Formula; Symmetry; Functional; Shear modulus [GPa]; Young's modulus [GPa]; Poisson ratio; Density [g/cm³]; Hydrostatic bulk modulus [GPa]; Universal anisotropy index; measured
rhombohedral Sc4CuAgGa2; R-3m; r2SCAN; 47.9; 122; 0.27; 5.46; 90.3; 0.54; -
monoclinic Hg2OCl; C2/c; r2SCAN; 18.3; 49.3; 0.35; 9.05; 53.9; 0.86; density = 9.31 g/cm³ (terlinguaite, X-ray)